Simulation summary

We ran r2SCAN on C5OZr6 in C2/m and found that its electron–phonon coupling constant λ is 0.37, its share of the total EPC constant due to the three lowest-frequency phonon branches is 10 %, its superconducting Tc is 0.36 K, its superconducting Tc from anisotropic theory is 0.35 K, its Tc (McMillan) is 0.43 K and its superconducting transition temperature from the Allen–Dynes formula is 0.43 K. We ran PBEsol + spin-orbit coupling on Zr6GaBi2 in P-62m and found that its electron–phonon coupling constant λ is 0.16, its share of the total EPC constant due to the three lowest-frequency phonon branches is 18 %, its superconducting Tc is 0.00 K, its superconducting Tc from anisotropic theory is 0.00 K, its phonon-enhanced Sommerfeld coefficient is 8.2 mJ/(K² mol of formula units) and its density of states at the Fermi level for both spins is 0.33 per eV per atom. We ran r2SCAN on NdPPd in P63/mmc and found that its electron–phonon coupling constant λ is 0.26, its share of the total EPC constant due to the three lowest-frequency phonon branches is 15 %, its superconducting transition temperature neglecting 4f magnetic moments is 0.00 K, its anisotropic superconducting Tc neglecting 4f magnetic moments is 0.00 K, its phonon-enhanced Sommerfeld coefficient is 2.6 mJ/(K² mol of formula units) and its density of states at the Fermi level for both spins is 0.29 per eV per atom. We ran PBEsol on BCoFe in Fmmm and found that its λep (minority spin) is 0.39 and its λtr (minority spin) is 0.41.